Simulation summary

crystal  space group  theory  remark  magnetic moment per formula unit [μB]
Nb2MoO6  P-1  DFT-r2SCAN  -  0.00
CsZr2N3  I4/mmm  DFT-HSE06  -  0.00
La3OsIr2In3  P-62m  DFT-r2SCAN  -  0.00
Nb2WVS8  Cmmm  DFT-r2SCAN  another spin order may be lower  1.81
Pt4GeV  P-6m2  LAK  another spin order may be lower  1.81
SnH4  C2/c  rev-vdW-DF2  -  0.00
Mg2AlCr3Te8  P-4m2  DFT-r2SCAN  -  9.04
SrFeOTe  Cmcm  DFT-PBEsol  another spin order may be lower  2.91
L11 NiCu  R-3m  vdW-DF2  -  0.19
CaPt3P2F2  P63/mmc  DFT-r2SCAN  the magnetic order is undecided  0.65
Cs2RbSrBr5  P21  DFT-r2SCAN  -  0.00
Sr11LaFe6Mo6O36  P1  r²SCAN+U  -  9.0